DFT results

With DFT (r2SCAN), we obtain for K2NiP2 (space group Cmcm, no. 63) a density ρ of 2.87 g/cc, an E_hull (compound itself excluded from the hull) of 233 meV/atom, a cohesive energy Ec of 2.98 eV per atom and a N(EF) of 0.65 per eV per atom.

With DFT (r2SCAN), we obtain for BaGeF6 (space group R-3m) a density ρ of 4.85 g/cc, an E_hull (compound itself excluded from the hull) of -127 meV/atom and a cohesive energy Ec of 4.74 eV per atom. In the lab, it shows a density of 4.56 g/cm³.